Calculated properties

BiIn<sub>2</sub>Ca in P4/mmm, no. 123 was studied in WC, where its unit-cell volume equals 109.9 Å³ and its number of atoms in the cell equals 4.

zirconium diselenide (ZrSe<sub>2</sub>) in R-3m, no. 166 was studied in DFT-LDA, where its unit-cell volume (hexagonal axes) equals 224.9 Å³ and its number of formula units Z equals 3.

Cu2ZrP2 in P-3m1 was studied in DFT (PBEsol), where its unit-cell volume equals 75.21 Å³ and its number of atoms in the cell equals 5.

Within DFT (PBE), CdLi<sub>5</sub>NaCl<sub>8</sub> in Immm, no. 71 is found to have a unit-cell volume (Z = 2) of 597.8 Å³ and a volume per atom of 19.93 Å³.